Task: estimate the PET-OMAD-S (machine-learned potential) result for ordered NbW₀.₅Mo₀.₅ (F4̄3m).
Answer: lowest zone-centre optic mode frequency (negative when imaginary) 163.6 cm^-1, mean coefficient of linear thermal expansion at T = 300 K 5.832 10⁻⁶/K, Grüneisen constant γ at 300 K 1.540, constant-pressure heat capacity at 300 K 47.40 J/(mol K) and entropy (298.15 K) 63.70 J/(mol K)

Q: What does DFT-r2SCAN give for AgAsSeS (Pm)?
A: The vibrational contribution to the entropy at 50 K is 34.4 J/(mol K), the vibrational contribution to the entropy at 100 K is 76.0 J/(mol K), the vibrational contribution to the entropy at 200 K is 133.2 J/(mol K), the vibrational contribution to the entropy at 298 K is 170.4 J/(mol K), the vibrational contribution to the entropy at 600 K is 238.4 J/(mol K) and the vibrational contribution to the entropy at 1000 K is 288.8 J/(mol K).

Task: estimate the r2SCAN, harmonic result for YZrTiN₃ (P3m1).
Answer: edge wavenumber ratio ν_high/ν_low for the first gap in the r2SCAN lattice vibration spectrum (1 in the absence of a gap) 1.34, vibrational zero-point energy at the r²SCAN level 63.1 meV per atom and vibrational entropy S_vib at 298 K (r2SCAN) 111.0 J/(mol K)

Q: What does DFT-r2SCAN give for TaNbGe₂As₂ (P4mm)?
A: The ΔE_hull is 28 meV per atom, the cohesive energy E_c is 5.10 eV/atom, the density of states at the Fermi energy is 0.29 per eV per atom, the bare Sommerfeld coefficient is 4.08 mJ/(mol K²), the density ρ is 9.28 g/cm³ and the formation energy with SOC is -0.447 eV/atom.

Q: What does ab initio molecular dynamics (r2SCAN, at a learned potential's melting point) give for FeB-type zirconium monogermanide (ZrGe)?
A: The melting enthalpy ΔH_m from first-principles molecular dynamics is 70.8 kJ/mol, the ΔV_fus/V_solid is 7.6 %, the volume of the solid at the calculated melting point from ab initio molecular dynamics is 20.55 Å³/atom, the density ρ in the molten state at the predicted melting temperature (ab initio MD) is 6.15 g/cm³, the mean atomic D_liq at the calculated T_m (ab initio MD) is 1.4 10⁻⁵ cm²/s and the AIMD density of states at the Fermi level of the liquid at the calculated melting point is 0.71 per eV and atom.

Task: estimate the r2SCAN+U result for MnPtIrO₆ (P3̄1c).
Answer: ΔE_hull 127 meV per atom, density of states at the Fermi energy 0.26 per eV per atom, bare Sommerfeld coefficient 5.49 mJ/(mol K²), density ρ 8.99 g/cm³ and formation energy with SOC -1.100 eV/atom

Task: estimate the PBEsol+DMFT result for LaTiC (Pmmn).
Answer: γ 9.096 mJ/(mol K²)

Q: What does DFT-r2SCAN give for MgRhAuIn (P4mm)?
A: The ΔE_hull is 92 meV per atom, the cohesive energy E_c is 3.71 eV/atom, the density of states at the Fermi energy is 0.34 per eV per atom, the bare Sommerfeld coefficient is 3.16 mJ/(mol K²), the density ρ is 10.7 g/cm³ and the formation energy with SOC is -0.472 eV/atom.